First-principles data

Mg2AuInSe4 (space group I-42m) by r2SCAN+rVV10 → cell volume V 424.6 Å³, number of formula units Z 2